Rh5Tc in P-6m2, No. 187 was studied in r2SCAN meta-GGA, where its total magnetic moment equals 0.00 μB per formula unit. Within r²SCAN+U, MnP2O6 (manganese(II) metaphosphate) in C2/c, No. 15 is found to have a total magnetic moment of 2.50 μB per formula unit. Within r2SCAN meta-GGA, Na4O12Si3Zr2 in R-3c, No. 167 is found to have a total magnetic moment of 0.00 μB per formula unit. TeO2 in P43212 was studied in r²SCAN+rVV10, where its total magnetic moment equals 0.00 μB per formula unit. B2 TiCu in Pm-3m was studied in DFT (PBE), where its total magnetic moment equals 0.87 μB per formula unit. Within DFT (PBEsol), LiBO2 in I-42d is found to have a total magnetic moment of 0.00 μB per formula unit. Within r²SCAN+rVV10, Pb7Bi4Se13 in C2/m is found to have a total magnetic moment of 0.00 μB per formula unit. C15 Cr2Nb was studied in DFT (PBEsol), where its total magnetic moment equals 0.00 μB per formula unit. Within r2SCAN meta-GGA, LuMg7 in P-43m is found to have a total magnetic moment of 0.00 μB per formula unit. Co2Pt in P-3m1, No. 164 was studied in r²SCAN+rVV10, where its total magnetic moment equals 4.01 μB per formula unit. Fe3Ni3Pt2 in Pmmm, No. 47 was studied in r2SCAN meta-GGA, where its total magnetic moment equals 12.54 μB per formula unit. Within r2SCAN meta-GGA, CrCu3S2Te2 in Cmm2, No. 35 is found to have a total magnetic moment of 0.00 μB per formula unit.